First-principles data

Formula; Space group; System; Functional; Remark; Result
Sr₄AgZn; #123; -; r²SCAN; -; "field gradient Vzz (Ag) -1.19 ×10²¹ V/m²; field gradient's asymmetry (Ag) 0.00; field gradient Vzz (Zn) 1.02 ×10²¹ V/m²; field gradient's asymmetry (Zn) 0.00; quadrupole coupling size (Zn) 3.00 MHz; highest NQR line (Zn) 0.899 MHz"
BaAu₂SnSb; #119; -; r2SCAN+rVV10; -; formation energy -0.60 eV/atom
Ba₄Ir₃TaO₁₂; #166; at 600 kelvin; r²SCAN; -; "lattice thermal conductivity (a) 2.2 W/(m K); lattice thermal conductivity (b) 2.2 W/(m K); lattice thermal conductivity (c) 2.9 W/(m K)"
Ru₃Rh₅; #25; -; r²SCAN; -; "lattice constant a 2.706 Å; lattice constant b 4.303 Å; lattice constant c 9.410 Å; density 12.39 g/cm³; mean distance to the nearest neighbour 2.653 Å; mean distance from Rh to its 12 nearest neighbours 2.694 Å"
Hf₃Al₃C₅; #194; -; r²SCAN; -; "shear modulus 174 GPa; Young's modulus 411 GPa"
MoAg; Amm2; -; r²SCAN; -; volume 16.6 Å³/atom
SrPd₅ (112̄1)/Mg₂SiO₄ (010) stack; -; -; r2SCAN+rVV10; -; "shortest distance across 2.11 Å; interface dipole -0.231 eV"
TaSn₂; #70; -; r²SCAN; -; "electrons per atom (filled shells, Ta 5d) 4.2; band centre from the Fermi level (filled shells, Ta 5d) -2.25 eV; electrons per atom (filled shells, Sn 5s) 1.4; band centre from the Fermi level (filled shells, Sn 5s) -7.32 eV; electrons per atom (filled shells, Sn 5p) 2.6; band centre from the Fermi level (filled shells, Sn 5p) -3.10 eV"
a-Se₀.₈₇P₀.₁₃; -; -; r2SCAN+rVV10; "a learned potential made the glass; this method failed its lab check; its conductivities tend to be low"; "Allen-Feldman thermal conductivity (100 K) 0.131 W/(m K); Allen-Feldman thermal conductivity (150 K) 0.136 W/(m K); Allen-Feldman thermal conductivity (200 K) 0.139 W/(m K); Allen-Feldman thermal conductivity (250 K) 0.140 W/(m K); Allen-Feldman thermal conductivity (400 K) 0.141 W/(m K); Allen-Feldman thermal conductivity (500 K) 0.141 W/(m K)"
NiPdS₄; #15; at 300 kelvin; r2SCAN+rVV10; -; "median free path (heat carriers) 36 nm; median speed (heat carriers) 3.5 km/s; median lifetime (heat carriers) 9.7 ps"
Sr₄InSnN₂; #38; -; r2SCAN+rVV10; -; "elastic constant (C44) 21.8 GPa; elastic constant (C55) 38.1 GPa; elastic constant (C66) 27.2 GPa"
AgInTe₂ (110)/SnO₂ (100) stack; -; -; r2SCAN+rVV10; -; "work of separation 0.720 J/m²; shortest distance across 2.15 Å; interface dipole -1.19 eV"